DFT results

Q: What does DFT (r2SCAN) give for ordered Sc0.5Ga0.5N (space group Pnma)?
A: The theoretical least direct gap is 1.61 eV.

Q: What does r²SCAN+rVV10 give for CrSiTe3 (space group R-3)?
A: The density is 5.51 g/cm³, the energy above competing phases is -51 meV/atom and the cohesive energy is 3.54 eV/atom.
Experimentally, it has a density of 5.621 g/cm³ (hexagonal, calculated from X-ray cell).